Calculated properties

1. PbS2 (space group Pnnm, No. 58): SG4 unit cell volume 163.6 Å³, number of atoms in the cell 6
2. NaCuCl2 (space group P3m1): DFT-PBE unit cell volume 97.27 Å³, number of formula units Z 1, volume per atom 24.32 Å³
3. double perovskite Cs2CuBiCl6 (space group Fm-3m): DFT-HSE06 unit cell volume 1183 Å³, number of atoms in the cell 40
4. Tc3O8 (space group Cmmm, No. 65): DFT-r2SCAN unit cell volume (Z = 2) 281.6 Å³
5. Pd3Ag (space group I4/mmm, No. 139): DFT-r2SCAN unit cell volume 123.8 Å³, number of formula units Z 2, volume per atom 15.47 Å³
6. Li2ZnGa (space group F-43m, No. 216): DFT-PBEsol unit cell volume 224.0 Å³, number of atoms in the cell 16
7. cubic ZrV2O7 (space group Pa-3, No. 205): r²SCAN+U unit cell volume 708.8 Å³, number of atoms in the cell 40
8. MgCdHgZnTe4 (space group I-4, No. 82): PET-OMat-S (machine-learned potential) unit cell volume (16 atoms) 546.9 Å³
9. Li6MnCl8 (space group Fm-3m): DFT-PBE unit cell volume (60 atoms) 1112 Å³
10. Sn2GeSi (space group Pmm2): DFT-HSE06 unit cell volume 111.2 Å³, number of formula units Z 1, volume per atom 27.80 Å³
11. Ca2YSbO6 (space group Fm-3m): SCAN+rVV10 unit cell volume (40 atoms) 553.2 Å³, volume per atom 13.83 Å³
12. MnNbZn6 (space group P4/mmm, No. 123): SevenNet-l3i5 (machine-learned potential) unit cell volume (8 atoms) 118.0 Å³
13. CoAgCu5 (space group R3m, No. 160): DFT-r2SCAN unit cell volume (hexagonal axes) 259.1 Å³, number of atoms in the cell 21
14. Ti3HfC2N2 (space group Cmmm): MACE-MPA-0 (machine-learned potential) unit cell volume (16 atoms) 167.1 Å³
15. PtAu2In (space group P4/mmm, No. 123): DFT-PBEsol unit cell volume 68.49 Å³, number of formula units Z 1, volume per atom 17.12 Å³
16. AuTiTe5 (space group Cmcm, No. 63): r²SCAN+rVV10 unit cell volume 853.7 Å³, number of atoms in the cell 28
17. Ca4SnP (space group P4/mmm, No. 123): DFT-r2SCAN unit cell volume (Z = 1) 185.1 Å³
18. NbV2SiC4 (space group P3m1, No. 156): r²SCAN+D3(BJ) unit cell volume (8 atoms) 93.10 Å³
19. Sc2MgCrC (space group P4/mmm): DFT-r2SCAN unit cell volume 85.90 Å³, number of formula units Z 1, volume per atom 17.18 Å³
20. NaAgPdH4 (space group I-4m2, No. 119): DFT-PBE unit cell volume (Z = 2) 163.8 Å³
21. GeSiAs2 (space group R3m, No. 160): r²SCAN+rVV10 unit cell volume (hexagonal axes) 282.1 Å³, number of atoms in the cell 12, volume per atom 23.51 Å³
22. LaTcB2 (space group Amm2, No. 38): r²SCAN+rVV10 unit cell volume (Z = 2) 132.4 Å³
23. BaPtSn3 (space group I4mm, No. 107): r²SCAN+rVV10 unit cell volume (10 atoms) 267.1 Å³
24. KNaTa2S6 (space group P4/mmm, No. 123): DFT-PBEsol unit cell volume 220.5 Å³, number of atoms in the cell 10